We ran r2SCAN meta-GGA on CoIn intermetallic (Pm-3m) and found that its unit cell volume (Z = 1) is 30.04 Å³ and its volume per atom is 15.02 Å³. When Cs<sub>2</sub>TcFCl<sub>5</sub> (I4mm) is calculated with r2SCAN+SOC, the cell volume is 532.6 Å³ and the number of atoms in the cell is 18. We ran DFT (PBEsol) on K2Li3I5 (C2/m) and found that its unit cell volume is 666.8 Å³ and its number of atoms in the cell is 20. When the potassium technetium chloride KTc<sub>2</sub>Cl<sub>11</sub> (P-1) is calculated with r2SCAN+rVV10, the unit-cell volume is 683.8 Å³, the number of formula units Z is 2 and the volume per atom is 24.42 Å³. When TiV2Ir (F-43m) is calculated with MS1, the cell volume (Z = 4) is 222.0 Å³. We ran MACE-MPA-0+D3(BJ) (machine-learned potential) on ScPb2BiO6 (P4/mmm) and found that its cell volume V (Z = 1) is 146.3 Å³. When Sr8Pt2PdAu (P-1) is calculated with r2SCAN meta-GGA, the volume of the unit cell is 481.9 Å³ and the number of atoms in the cell is 12. We ran r2SCAN meta-GGA on Si<sub>2</sub>Te<sub>3</sub>S (C2) and found that its unit cell volume is 379.9 Å³, its number of formula units Z is 2 and its volume per atom is 31.66 Å³. We ran SevenNet-0 (machine-learned potential) on KBiHf2O6 (Amm2) and found that its cell volume V (Z = 2) is 288.9 Å³ and its volume per atom is 14.44 Å³. We ran OFR2 on the ruthenium manganese germanide Ru<sub>2</sub>MnGe (Fm-3m) and found that its cell volume V is 209.3 Å³ and its number of formula units Z is 4. We ran SOGGA11 on B2 RuSi and found that its cell volume is 25.15 Å³ and its number of atoms in the cell is 2. We ran GFN1-xTB (tight binding) on Rh and found that its volume of the conventional unit cell is 56.88 Å³ and its number of atoms in the cell is 4. We ran PET-MAD-S 1.6 (machine-learned potential) on Zn<sub>4</sub>S<sub>2</sub>SeTe (I-4) and found that its conventional cell volume is 358.3 Å³ and its number of atoms in the cell is 16. When AgCd intermetallic (Fd-3m) is calculated with DFT (PBEsol), the unit cell volume (Z = 8) is 291.2 Å³ and the volume per atom is 18.20 Å³. When GeSnC (Imma) is calculated with PET-OMat-S (machine-learned potential), the unit cell volume (12 atoms) is 257.4 Å³. When SrAg2Se2 (P-3m1) is calculated with vdW-DF2, the unit cell volume is 139.0 Å³, the number of atoms in the cell is 5 and the volume per atom is 27.80 Å³.